Simulation summary

When Ti3Mo2Co [P4/mmm] is calculated with GGA-PBEsol, the unit cell volume (6 atoms) is 86.60 Å³.
We ran PET-OMAD-S (machine-learned potential) on β-AuCd and found that its unit cell volume is 36.49 Å³ and its number of formula units Z is 1.
When Sr$_{3}$ZrTiRuO$_{9}$ [P3m1] is calculated with r2SCAN meta-GGA, the unit cell volume (Z = 1) is 190.6 Å³.
We ran MEAM (force field) on zinc-blende SiC and found that its unit cell volume (Z = 4) is 82.85 Å³.
We ran SevenNet-l3i5 (machine-learned potential) on W2B [I4/mcm] and found that its unit cell volume (Z = 4) is 149.9 Å³ and its volume per atom is 12.49 Å³.
When CaPbNb$_{2}$O$_{6}$ [P4/mmm] is calculated with GGA-PBEsol, the unit cell volume is 128.7 Å³ and the number of atoms in the cell is 10.
We ran PBE+U on Zn$_{2}$Cr$_{3}$MnO$_{8}$ [C2/m] and found that its unit cell volume is 306.3 Å³, its number of atoms in the cell is 28 and its volume per atom is 10.94 Å³.
We ran PET-MAD-S 1.6 (machine-learned potential) on SrCuGe [P6$_{3}$/mmc] and found that its unit cell volume (6 atoms) is 139.6 Å³.
We ran r2SCAN meta-GGA on Rb$_{2}$CuSb [Cmcm] and found that its unit cell volume (Z = 4) is 581.1 Å³.
When CH4N2Se [Pmc21] is calculated with HSE06+D3, the unit cell volume is 384.3 Å³ and the number of atoms in the cell is 32.
When LaIrIn$_{4}$ [Cmcm] is calculated with r2SCAN meta-GGA, the unit cell volume is 573.1 Å³ and the number of atoms in the cell is 24.
When TiWO5 [Pm] is calculated with PET-MAD-S 1.6 (machine-learned potential), the unit cell volume is 167.6 Å³, the number of atoms in the cell is 14 and the volume per atom is 11.97 Å³.
When BiGeC2NH8S4 [P21] is calculated with r2SCAN+rVV10, the unit cell volume is 466.1 Å³ and the number of formula units Z is 2.
We ran BLYP on H-phase Ti$_{2}$AlN and found that its unit cell volume is 109.3 Å³ and its number of formula units Z is 2.
When In$_{3}$AlN$_{3}$Sb [Pm] is calculated with GGA-PBEsol, the unit cell volume (8 atoms) is 137.4 Å³ and the volume per atom is 17.17 Å³.
We ran r2SCAN+U on CuMoO$_{4}$ [C2/c] and found that its unit cell volume is 399.4 Å³ and its number of formula units Z is 4.